At the G0W0+BSE level, Ga2BN3 (Imm2, no. 44) (pressurized to 10 GPa) shows a refractive index at 589 nm with excitons of 2.389. In the lab, SiC (P63mc) shows a refractive index of 2.6686 (2H, at 500 nm). According to G0W0+BSE, 2H-SiC (P63mc, no. 186) has a refractive index at 589 nm with excitons of 2.719.